Computed values

GGA-PBEsol predicts that Ca2 O1 S5 Ti2 (space group Fmm2) has an E_f of -1.82 eV atom⁻¹.